We ran r2SCAN on tetragonal LaPdAuSi2 (#119) and found that its volume-normalized absorption cross section of a small nanosphere in water (400–700 nm) is 19 μm²/μm³ and its volume-normalized absorption cross section of a small nanosphere in water (700–1350 nm) is 7.6 μm²/μm³.
When rhombohedral Au3InGa7 (#167) is calculated with r2SCAN, the volume-normalized absorption cross section of a small nanosphere in water (400–700 nm) is 8.5 μm²/μm³ and the volume-normalized absorption cross section of a small nanosphere in water (700–1350 nm) is 2.4 μm²/μm³.
When monoclinic WRh2Pt4 (#12) is calculated with r2SCAN, the volume-normalized absorption cross section of a small nanosphere in water (400–700 nm) is 7.7 μm²/μm³ and the volume-normalized absorption cross section of a small nanosphere in water (700–1350 nm) is 2.4 μm²/μm³.
We ran r2SCAN on orthorhombic ordered Hf0.5Zr0.375Ti0.125 (#25) and found that its volume-normalized absorption cross section of a small nanosphere in water (400–700 nm) is 13 μm²/μm³ and its volume-normalized absorption cross section of a small nanosphere in water (700–1350 nm) is 4.1 μm²/μm³.
We ran r2SCAN on orthorhombic Hf2CuB2 (#65) and found that its volume-normalized absorption cross section of a small nanosphere in water (400–700 nm) is 16 μm²/μm³ and its volume-normalized absorption cross section of a small nanosphere in water (700–1350 nm) is 8.6 μm²/μm³.
We ran r2SCAN on orthorhombic Sr2Ir2CuSi3 (#38) and found that its volume-normalized absorption cross section of a small nanosphere in water (400–700 nm) is 21 μm²/μm³ and its volume-normalized absorption cross section of a small nanosphere in water (700–1350 nm) is 4.7 μm²/μm³.
We ran r2SCAN on tetragonal Cu5Zn4Ga (#123) and found that its volume-normalized absorption cross section of a small nanosphere in water (400–700 nm) is 20 μm²/μm³ and its volume-normalized absorption cross section of a small nanosphere in water (700–1350 nm) is 1.6 μm²/μm³.
We ran r2SCAN on hexagonal CaPdPb (#189) and found that its volume-normalized absorption cross section of a small nanosphere in water (400–700 nm) is 21 μm²/μm³ and its volume-normalized absorption cross section of a small nanosphere in water (700–1350 nm) is 5.7 μm²/μm³.
When hexagonal Zr4AsN2S (#187) is calculated with r2SCAN, the volume-normalized absorption cross section of a small nanosphere in water (400–700 nm) is 17 μm²/μm³ and the volume-normalized absorption cross section of a small nanosphere in water (700–1350 nm) is 4.8 μm²/μm³.
We ran r2SCAN on triclinic ZrTi2Ni6 (#2) and found that its volume-normalized absorption cross section of a small nanosphere in water (400–700 nm) is 8.1 μm²/μm³ and its volume-normalized absorption cross section of a small nanosphere in water (700–1350 nm) is 5.7 μm²/μm³.
When CsCl-type MnNi is calculated with r2SCAN, the volume-normalized absorption cross section of a small nanosphere in water (400–700 nm) is 19 μm²/μm³ and the volume-normalized absorption cross section of a small nanosphere in water (700–1350 nm) is 8.3 μm²/μm³.
When ZnGa6Sn2 (C2/m) is calculated with r2SCAN, the volume-normalized absorption cross section of a small nanosphere in water (400–700 nm) is 7.4 μm²/μm³ and the volume-normalized absorption cross section of a small nanosphere in water (700–1350 nm) is 2.0 μm²/μm³.
We ran r2SCAN on tetragonal Ca2Pd4GeP3 (#115) and found that its volume-normalized absorption cross section of a small nanosphere in water (400–700 nm) is 33 μm²/μm³ and its volume-normalized absorption cross section of a small nanosphere in water (700–1350 nm) is 5.6 μm²/μm³.
When monoclinic Pd8GeSb2 (#12) is calculated with r2SCAN, the volume-normalized absorption cross section of a small nanosphere in water (400–700 nm) is 21 μm²/μm³ and the volume-normalized absorption cross section of a small nanosphere in water (700–1350 nm) is 5.4 μm²/μm³.
We ran r2SCAN on tetragonal Y2Pt4InAl3 (#115) and found that its volume-normalized absorption cross section of a small nanosphere in water (400–700 nm) is 25 μm²/μm³ and its volume-normalized absorption cross section of a small nanosphere in water (700–1350 nm) is 5.1 μm²/μm³.
When hexagonal Nb4ZnC2As (#187) is calculated with r2SCAN, the volume-normalized absorption cross section of a small nanosphere in water (400–700 nm) is 12 μm²/μm³ and the volume-normalized absorption cross section of a small nanosphere in water (700–1350 nm) is 4.5 μm²/μm³.